First-principles data

1. BaPd2Si in R-3m, No. 166, on the lattice of BaPd2Ga: optB88-vdW calculated band gap 0.00 eV
2. NbNi12Si3 in P4/mmm: r2SCAN bare Drude plasma energy 2.12 eV, minimum principal-axis bare plasma energy ħω_p,min 1.16 eV, lowest plasmon excitation energy 19.24 eV, plasmonic FOM (−Re ε/Im ε) at 633 nm 0.27, solar absorptivity of the opaque material 36 %, visible light transmittance of a 10 nm film 17 %
3. TlSc3(BO3)4 in R32, No. 155, at 600 K: r2SCAN median MFP of heat-carrying phonons 2.9 nm, median group speed of heat-conducting phonon modes 2.8 km/s, median lifetime of heat-carrying phonons 1.1 ps
4. InGa4NAs4 in Cm, neutral Ga-on-As antisite (site 2 of 4), 30-atom cell: HSE06 calculated largest energy gap near the Fermi level 0.431 eV, calculated electronic gap between occupied and empty levels 0.431 eV
5. ZrAl2Ge2 in Cmcm, No. 63: r2SCAN d_NN(Al–Ge) 2.70 Å, distance between nearest germanium atoms 2.71 Å, d_NN(Zr–Ge) 2.82 Å
6. AgZn2AlS4 in I-42m, No. 121, magnesium dopant on an aluminum site, in the growth that favours it most: r²SCAN with HSE06 band edges E_form at the VBM (q = +1) 1.23 eV, E_form at the VBM (q = 0) 1.36 eV, E_form at the VBM (q = -1) 1.81 eV
7. Ti8Ni in I4/mmm, No. 139: PBEsol formation energy from the elements -0.02 eV atom⁻¹
8. Y3Ag3TiS8 in R-3m, No. 166: r²SCAN + SOC (remark: The undoped crystal's own electrons and holes change the coefficient by 10 μV/K or more up to 10¹⁹ per cm³ at 900 K, and the second set's often at heavier doping and lower temperature too. Those values hang on the gap, and on giving electrons and holes the same relaxation time. r2SCAN usually makes a gap too narrow. HSE06 gives these bands a gap of 1.70 eV) thermopower of the undoped material at 600 K assuming DOS-proportional scattering 770 μV K⁻¹, thermopower of the undoped material at 900 K assuming DOS-proportional scattering 536 μV K⁻¹
9. Rb2ThI4Cl2 in C2/m: r²SCAN+rVV10 shifted to the HSE06 gap n_∞ 1.91, ε_inf 3.66, 589 nm refractive index 1.98, optical birefringence (λ → ∞) 0.101, refractive-index anisotropy at 589 nm 0.128, V-number 20
10. LuTaO4 on top of Ge: r2SCAN (remark: a learned potential made the glass; this method failed its lab check) gate dielectric density 8.455 g/cm³, electronic dielectric constant of the gate insulator 3.914
11. CaCl2 in P42/mnm: r²SCAN+rVV10 shifted to the HSE06 gap refractive index at 589 nm (E ⊥ c) 1.66, refractive index for 589 nm light polarised parallel to the c-axis 1.68 [expt.: CaCl2 (hydrophilite, Pnnm): refractive index = 1.605 (at 589 nm); CaCl2 (phase not stated): refractive index = 1.52 (orthorhombic)]
12. TiNi11Be8 in P4/mmm, No. 123: r²SCAN, harmonic lowest Γ-point optical phonon frequency (r2SCAN, negative if imaginary) 104 cm-1, r2SCAN frequency of the highest-lying Γ phonon before the LO-TO correction 531 cm-1, DFT (r2SCAN) frequency of the lowest-lying period-doubling lattice mode (imaginary taken as negative) 54 cm-1, max. imag. phonon freq. (r2SCAN, listed as negative, 0 if none) 0 cm-1, phonon cutoff frequency from r2SCAN 533 cm-1, mean vibrational frequency from the r²SCAN functional 327 cm-1
13. Rb3GeSe3 in C2/m: r²SCAN+rVV10 effective mass of electrons at an angle of 8° to the crystallographic c axis 0.51 m_0, electron m* (∥ b) 0.68 m_0, effective mass of conduction electrons along a direction inclined 8° to the reciprocal lattice vector a* 0.96 m_0
14. weberite-type Gd3NbO7 (0 1 1) surface in Cmcm, No. 63, O termination above 2 O, from the bulk band edges: HSE06 valence band maximum below the vacuum level 6.99 eV
15. NaLiSrSiO4 in I-4: HSE06 calculated band gap 6.39 eV
16. Ta (tantalum metal) in Im-3m, No. 229: r²SCANh G_iso 71.1 GPa, isotropic Young's modulus 191 GPa, polycrystalline Poisson's ratio ν 0.346, C11 282 GPa, C12 169 GPa, C13 169 GPa [expt.: shear modulus = 70.7 GPa, Young's modulus = 189 GPa (bcc), Poisson's ratio = 0.35 (bcc, soft annealed), C11 = 267 GPa (bcc, single crystal, 298 K), C12 = 156 GPa (bcc)]